{"formula": "BaPtInSn2", "sg": "Imm2", "xc": "DFT-LDA", "DOS near EF (about ±0.2 eV) [states/eV per atom]": 0.422}